Ca1 Sc3 Si5 Zr1 (space group P21/m) / DFT-PBE / formation energy from the elements -0.74 eV atom⁻¹